Calculations on K6CoS4 (space group P63mc) with r2SCAN+rVV10 yield an elastic constant C11 of 47.4 GPa, an elastic constant C12 of 19.0 GPa, an elastic constant C13 of 18.9 GPa, an elastic constant C33 of 35.6 GPa and an elastic constant C44 of 14.4 GPa. With HSE06, we obtain for Cd3Hg2SeTe4 (space group R3m, No. 160) a computed direct band gap of 0.521 eV. Calculations on Sr2O(CN2) (space group R-3m, No. 166) with r2SCAN yield a B0 of 75 GPa. Calculations on BiSc4Te3 (space group P-6m2, No. 187) with r2SCAN+rVV10 yield a volume per atom of 25.9 Å³/atom. Calculations on LaAlS3 (space group P21/c, No. 14) with r2SCAN shifted to the HSE06 gap yield a n(0) of 2.40, a clamped-ion dielectric permittivity ε(∞) of 5.78, a 589 nm refractive index of 2.54, a long-wavelength Δn of 0.081, a birefringence value (Δn) at λ = 589 nm of 0.086 and a direct absorption onset at α = 1 μm⁻¹ of 2.96 eV. Calculations on a fluorine dopant on a selenium site (F_{Se}) in 1T-hafnium diselenide (in the growth limit that most favours this defect) with r2SCAN+rVV10 with HSE06 band edges (remark: further charges may be stable) yield an E_f(q = +1, EF = E_VBM) of -0.06 eV and an E_f(q = 0, EF = E_VBM) of 1.09 eV. Calculations on Fr2NpI6 (space group Fm-3m, No. 225) with r2SCAN+U yield a minimum neptunium–iodine bond distance d_min of 3.00 Å and a minimum francium–iodine bond distance d_min of 4.28 Å. With PET-OMat-S (machine-learned potential), we obtain for a neutral ruthenium antisite on the platinum site (Ru_{Pt}) (4-fold site) in Zr2RuPt3Si4 (space group P-4m2, No. 115) (relative to the pure elements, supercell of 30 atoms) an E_f of 0.71 eV.